Calculated properties

Crystal & Space group & Functional & Theoretical bandgap energy [eV] \\
\hline
Ni1 Pt4 & I4/m, No. 87 & HSE & 0.0 \\